Computed values

When MgCdGeCl6 [P42nm] is calculated with r2SCAN+rVV10, the volume is 24.2 Å³ per atom.
When Nb2S2ICl [Imm2] is calculated with r2SCAN, the volume is 23.5 Å³ per atom.
We ran r2SCAN+U on MnLi4SbO6 [C2] and found that its volume is 9.3 Å³ per atom.
When BaAs3 [C2/m] is calculated with r2SCAN, the volume is 28.1 Å³ per atom.
When BaMoWO6 [P-31c] is calculated with PBEsol, the volume is 15.2 Å³ per atom.
We ran r2SCAN on Y4SrSi3O13 [P-3] and found that its volume is 12.5 Å³ per atom.
We ran r2SCAN on RhCr2NaO8 [C2/m] and found that its volume is 13.2 Å³ per atom.
We ran r2SCAN+rVV10 on ThNaCsTe3 [P2_1/m] and found that its volume is 41.0 Å³ per atom.
When BiInS3 [P21/m] is calculated with PBEsol, the volume is 24.9 Å³ per atom.
We ran HSE12s+SOC on Sn2Al2La [Fmmm] and found that its volume is 25.2 Å³ per atom.
We ran r2SCAN+D3(BJ)-ATM on Zr2Hf2Se5Te3 [Pm] and found that its volume is 27.9 Å³ per atom.
We ran PBEsol on Zr2BC [Cmcm] and found that its volume is 13.2 Å³ per atom.